DFT results

According to WC, orthorhombic Ag₂CdSSe₃Sn in Aem2 (remark: doubtful: it includes the strain energy of another functional's geometry) has an E − E(Cm ordering) of 36.89 meV per atom.